First-principles data

Formula & Symmetry & experimental value & Theory & Result \\
\hline
Cs2CrS2F4 & C2/m & - & r2SCAN+rVV10 & density 3.66 g/cm³; energy above competing phases 125 meV/atom; cohesive energy 3.99 eV/atom \\
LuCuTe2 & P2/m & - & DFT (r2SCAN) & density 7.54 g/cm³; energy above competing phases 35 meV/atom; cohesive energy 4.16 eV/atom \\
Ca3Au4Zn2Ga5 & Immm & - & DFT (r2SCAN) & density 8.56 g/cm³; energy above competing phases 20 meV/atom; cohesive energy 3.21 eV/atom; states at Fermi level 0.42 per eV per atom \\
LuIr$_3$ & Pm$\bar{3}$m, #221 & - & DFT (PBE) & density 19.24 g/cm³; cohesive energy 7.01 eV/atom; states at Fermi level 1.22 per eV per atom \\
CaCuIn2 & Cmcm & - & r2SCAN+rVV10 & density 6.36 g/cm³; energy above competing phases 38 meV/atom; cohesive energy 3.32 eV/atom; states at Fermi level 0.28 per eV per atom \\
cubic CsSnCl$_3$ & Pm$\bar{3}$m, #221 & CsSnCl3 (monoclinic, P21/c): density = 3.46 g/cm³ (single crystal, X-ray density) & r2SCAN+rVV10 & density 3.53 g/cm³; energy above competing phases 27 meV/atom; cohesive energy 3.33 eV/atom \\
NaYSe$_2$ & Fd$\bar{3}$m, #227 & - & DFT (PBE) & density 4.33 g/cm³; energy above competing phases -122 meV/atom; cohesive energy 4.35 eV/atom \\
LiAuO2 & C2/m & - & DFT (PBE) & density 8.28 g/cm³; energy above competing phases 78 meV/atom; cohesive energy 3.56 eV/atom \\
Ca$_3$Zn$_5$Ge & Ima2, #46 & - & DFT (PBEsol) & density 4.80 g/cm³; states at Fermi level 0.47 per eV per atom \\
Li$_2$BaMg$_2$Ge$_2$ & R$\bar{3}$m, #166 & - & DFT (PBE) & density 3.55 g/cm³; energy above competing phases -9 meV/atom; cohesive energy 2.67 eV/atom; states at Fermi level 0.12 per eV per atom \\
Cu2MnGa & Fm-3m & - & DFT (r2SCAN) & density 8.09 g/cm³; energy above competing phases 22 meV/atom; cohesive energy 3.60 eV/atom; states at Fermi level 0.31 per eV per atom \\
Cs$_3$NiO$_3$ & C2/m, #12 & - & DFT (r2SCAN) & density 5.21 g/cm³; energy above competing phases 9 meV/atom; cohesive energy 3.45 eV/atom \\
CaCO$_3$ & R32, #155 & CaCO3 (R-3c): cohesive energy = 2850 kJ/mol (standard enthalpy of atomisation); CaCO3 (calcite (Iceland spar), R-3c): density = 2.7 g/cm³ (290 K) & DFT (r2SCAN) & density 2.67 g/cm³; energy above competing phases 23 meV/atom; cohesive energy 6.05 eV/atom \\
Cs2SrCdBr6 & P21/c & - & r2SCAN+rVV10 & density 4.30 g/cm³; energy above competing phases 23 meV/atom; cohesive energy 3.25 eV/atom \\
Li2BeMo2O5 & Cm & - & r2SCAN+U & density 5.15 g/cm³ \\
Mg$_5$Pd$_3$Bi & P6$_3$/mcm, #193 & - & DFT (PBE) & density 6.18 g/cm³; energy above competing phases 143 meV/atom; cohesive energy 2.76 eV/atom; states at Fermi level 0.36 per eV per atom \\
Al$_2$Si$_3$O$_8$F$_2$ & P1, #1 & - & DFT (r2SCAN) & density 2.86 g/cm³; energy above competing phases 36 meV/atom; cohesive energy 6.27 eV/atom \\
orthorhombic BaCl$_2$ & Pnma, #62 & density = 3.86 g/cm³ (orthorhombic, 298 K), cohesive energy = 305.5 kcal/mol & r2SCAN+rVV10 & density 3.99 g/cm³; energy above competing phases -2892 meV/atom; cohesive energy 4.65 eV/atom \\
Sb$_2$SeS$_2$ & P2$_1$, #4 & - & r2SCAN+rVV10 & density 4.55 g/cm³; cohesive energy 3.15 eV/atom \\
SrFe$_2$Si$_2$ & I4/mmm, #139 & - & DFT (r2SCAN) & density 4.77 g/cm³; energy above competing phases 102 meV/atom; cohesive energy 4.35 eV/atom; states at Fermi level 0.35 per eV per atom \\
WB & P$\bar{6}$m2, #187 & WB (tetragonal, I41/amd): cohesive energy = 7.73 eV per atom (atomization energy from thermochemical data at 298 K); WB (α, I41/amd): density = 15.744 g/cm³ & DFT (PBE) & density 14.01 g/cm³; energy above competing phases 456 meV/atom; cohesive energy 7.24 eV/atom; states at Fermi level 0.88 per eV per atom \\
Sr$_2$Cu$_3$O$_5$ & Cmmm, #65 & - & vdW-DF-cx & density 5.68 g/cm³; energy above competing phases 16 meV/atom; states at Fermi level 0.37 per eV per atom \\
KNaMg2F6 & Fm-3m & - & DFT (r2SCAN) & density 3.06 g/cm³; energy above competing phases 29 meV/atom; cohesive energy 4.58 eV/atom \\
AcBiSb2O8 & C2 & - & DFT (r2SCAN) & density 7.84 g/cm³; energy above competing phases 60 meV/atom \\